Task: estimate the r2SCAN meta-GGA result for ZrCu4Zn5 [P4/mmm].
Answer: plasma energy ħω_p 6.80 eV, rms electron group velocity at EF 8.03 ×10⁵ m/s, ρλ 8.91 ×10⁻¹⁶ Ω m², minimum plasma frequency 5.87 eV, maximum plasma frequency 7.22 eV and ρ0λ along the best axis 7.87 ×10⁻¹⁶ Ω m²

Q: What does r2SCAN meta-GGA give for InGa2Al [Pmmm]?
A: The plasma energy ħω_p is 9.59 eV, the rms electron group velocity at EF is 13.3 ×10⁵ m/s, the ρλ is 7.57 ×10⁻¹⁶ Ω m², the minimum plasma frequency is 9.34 eV, the maximum plasma frequency is 10.06 eV and the ρ0λ along the best axis is 6.89 ×10⁻¹⁶ Ω m².

Q: What does r2SCAN meta-GGA give for La3Cu2In4 [C2/m]?
A: The plasma energy ħω_p is 2.27 eV, the rms electron group velocity at EF is 2.78 ×10⁵ m/s, the ρλ is 29.6 ×10⁻¹⁶ Ω m², the minimum plasma frequency is 2.10 eV, the maximum plasma frequency is 2.53 eV and the ρ0λ along the best axis is 22.9 ×10⁻¹⁶ Ω m².

Q: What does r2SCAN meta-GGA give for Zr2Ni3AgAl2 [P3m1]?
A: The plasma energy ħω_p is 3.26 eV, the rms electron group velocity at EF is 4.50 ×10⁵ m/s, the ρλ is 21.9 ×10⁻¹⁶ Ω m², the minimum plasma frequency is 1.59 eV, the maximum plasma frequency is 3.83 eV and the ρ0λ along the best axis is 16.2 ×10⁻¹⁶ Ω m².

Q: What does r2SCAN meta-GGA give for La2Rh3PdAs4 [P-4m2]?
A: The plasma energy ħω_p is 3.45 eV, the rms electron group velocity at EF is 4.07 ×10⁵ m/s, the ρλ is 17.9 ×10⁻¹⁶ Ω m², the minimum plasma frequency is 2.32 eV, the maximum plasma frequency is 3.89 eV and the ρ0λ along the best axis is 14.3 ×10⁻¹⁶ Ω m².

Task: estimate the r2SCAN meta-GGA result for Nb2Mn3Fe [P6_3/mmc].
Answer: plasma energy ħω_p 1.98 eV, rms electron group velocity at EF 1.66 ×10⁵ m/s, ρλ 22.6 ×10⁻¹⁶ Ω m², minimum plasma frequency 1.84 eV, maximum plasma frequency 2.25 eV and ρ0λ along the best axis 17.9 ×10⁻¹⁶ Ω m²

Q: What does r2SCAN meta-GGA give for La2NiIr3As4 [P-4m2]?
A: The plasma energy ħω_p is 3.38 eV, the rms electron group velocity at EF is 4.21 ×10⁵ m/s, the ρλ is 20.2 ×10⁻¹⁶ Ω m², the minimum plasma frequency is 1.94 eV, the maximum plasma frequency is 3.90 eV and the ρ0λ along the best axis is 15.2 ×10⁻¹⁶ Ω m².

Q: What does r2SCAN meta-GGA give for HfZr2Ni4P4 [Pm]?
A: The plasma energy ħω_p is 1.24 eV, the rms electron group velocity at EF is 1.99 ×10⁵ m/s, the ρλ is 71.6 ×10⁻¹⁶ Ω m², the minimum plasma frequency is 1.08 eV, the maximum plasma frequency is 1.38 eV and the ρ0λ along the best axis is 64.3 ×10⁻¹⁶ Ω m².

Task: estimate the r2SCAN meta-GGA result for Mg3WRh4 [I4/mmm].
Answer: plasma energy ħω_p 2.74 eV, rms electron group velocity at EF 4.39 ×10⁵ m/s, ρλ 30.6 ×10⁻¹⁶ Ω m², minimum plasma frequency 2.61 eV, maximum plasma frequency 2.80 eV and ρ0λ along the best axis 29.4 ×10⁻¹⁶ Ω m²

Task: estimate the r2SCAN meta-GGA result for Co3Ni4Rh [C2/m].
Answer: plasma energy ħω_p 5.84 eV, rms electron group velocity at EF 3.93 ×10⁵ m/s, ρλ 7.02 ×10⁻¹⁶ Ω m², minimum plasma frequency 4.63 eV, maximum plasma frequency 6.87 eV and ρ0λ along the best axis 4.94 ×10⁻¹⁶ Ω m²

Task: estimate the r2SCAN meta-GGA result for Y3Zn4In2 [C2/m].
Answer: plasma energy ħω_p 3.95 eV, rms electron group velocity at EF 4.89 ×10⁵ m/s, ρλ 16.7 ×10⁻¹⁶ Ω m², minimum plasma frequency 3.43 eV, maximum plasma frequency 4.47 eV and ρ0λ along the best axis 12.9 ×10⁻¹⁶ Ω m²

Q: What does r2SCAN meta-GGA give for CaPd9Bi2 [P4/mmm]?
A: The plasma energy ħω_p is 2.65 eV, the rms electron group velocity at EF is 4.19 ×10⁵ m/s, the ρλ is 33.1 ×10⁻¹⁶ Ω m², the minimum plasma frequency is 2.62 eV, the maximum plasma frequency is 2.70 eV and the ρ0λ along the best axis is 30.8 ×10⁻¹⁶ Ω m².

Q: What does r2SCAN meta-GGA give for ScTi2AlC [P4/mmm]?
A: The plasma energy ħω_p is 3.48 eV, the rms electron group velocity at EF is 3.64 ×10⁵ m/s, the ρλ is 14.9 ×10⁻¹⁶ Ω m², the minimum plasma frequency is 3.42 eV, the maximum plasma frequency is 3.59 eV and the ρ0λ along the best axis is 14.5 ×10⁻¹⁶ Ω m².

Q: What does r2SCAN+rVV10 give for La4GeP2S [P2/m]?
A: The plasma energy ħω_p is 1.68 eV, the rms electron group velocity at EF is 4.63 ×10⁵ m/s, the ρλ is 83.7 ×10⁻¹⁶ Ω m², the minimum plasma frequency is 1.38 eV, the maximum plasma frequency is 1.91 eV and the ρ0λ along the best axis is 63.3 ×10⁻¹⁶ Ω m².

Task: estimate the r2SCAN meta-GGA result for RuZn15 [P-6m2].
Answer: plasma energy ħω_p 5.15 eV, rms electron group velocity at EF 7.04 ×10⁵ m/s and ρλ 14.4 ×10⁻¹⁶ Ω m²

Q: What does r2SCAN meta-GGA give for NiAg2Zn5 [I4/mmm]?
A: The plasma energy ħω_p is 7.45 eV, the rms electron group velocity at EF is 9.96 ×10⁵ m/s, the ρλ is 9.23 ×10⁻¹⁶ Ω m², the minimum plasma frequency is 6.67 eV, the maximum plasma frequency is 7.80 eV and the ρ0λ along the best axis is 8.52 ×10⁻¹⁶ Ω m².